First-principles data

Au2InSn3 (space group Pn-3m)
functional: r²SCAN, harmonic
lowest optical phonon at Γ (negative if imaginary) by r2SCAN: 26 cm⁻¹
highest phonon at Γ without the LO shift by r2SCAN: 142 cm⁻¹
lowest phonon among the waves that double the cell (negative if imaginary) by r2SCAN: 22 cm⁻¹
most imaginary phonon (negative, or 0 if there is none) by r2SCAN: 0 cm⁻¹
top of the phonon spectrum by r2SCAN: 142 cm⁻¹
mean phonon frequency by r2SCAN: 85 cm⁻¹

SrBe<sub>3</sub>P<sub>3</sub> (space group Pm-3n), element: Sr
functional: r²SCAN, harmonic
lowest optical phonon at Γ (negative if imaginary) by r2SCAN: 60 cm⁻¹
highest phonon at Γ without the LO shift by r2SCAN: 617 cm⁻¹
lowest phonon among the waves that double the cell (negative if imaginary) by r2SCAN: 52 cm⁻¹
most imaginary phonon (negative, or 0 if there is none) by r2SCAN: -91 cm⁻¹
top of the phonon spectrum by r2SCAN: 617 cm⁻¹

tetragonal LiYO<sub>2</sub>
functional: r²SCAN, harmonic
lowest optical phonon at Γ (negative if imaginary) by r2SCAN: -56 cm⁻¹
highest phonon at Γ without the LO shift by r2SCAN: 511 cm⁻¹
lowest phonon among the waves that double the cell (negative if imaginary) by r2SCAN: -70 cm⁻¹
most imaginary phonon (negative, or 0 if there is none) by r2SCAN: -80 cm⁻¹
top of the phonon spectrum by r2SCAN: 697 cm⁻¹